DFT results

Q: What does DFT (r2SCAN) give for LiCuPdO4 in Imma?
A: The distance to the next valence band of its spin is 0.25 eV.

Task: estimate the DFT (r2SCAN) result for intermetallic Pt6CuSn in Fm-3m, cubic.
Answer: field gradient Vzz (Cu) 0.00 ×10²¹ V/m² and field gradient Vzz (Sn) 0.00 ×10²¹ V/m²

Q: What does DFT (r2SCAN) give for intermetallic MgAg4Al3 in C2/m, monoclinic?
A: The calculated band gap is 0.0 eV.

Task: estimate the r2SCAN+U result for the lead uranium oxide PbU3O8 in P-1, triclinic.
Answer: energy of formation -3.2 eV per atom

Task: estimate the r2SCAN+rVV10 result for CaSr2GeN in P4/mmm, tetragonal.
Answer: hydrostatic bulk modulus 52.0 GPa

Task: estimate the DFT (r2SCAN) result for RbAmO2 in R-3m.
Answer: field gradient Vzz (Rb) -9.94 ×10²¹ V/m², field gradient's asymmetry (Rb) 0.00, quadrupole coupling size (Rb) 32.1 MHz, highest NQR line (Rb) 16.0 MHz, field gradient Vzz (O) 1.20 ×10²¹ V/m² and field gradient's asymmetry (O) 0.00

Task: estimate the DFT (r2SCAN) result for a W-for-Ta substitution (W(Ta)) in intermetallic TaRuPt2 in P4/mmm, tetragonal (1 out of 8).
Answer: density of states within about 0.4 eV of the Fermi level 0.514 states/eV per atom

Q: What does r2SCAN+rVV10 give for Bi2Cr3O12 in C2/c?
A: The energy of formation is -1.7 eV per atom.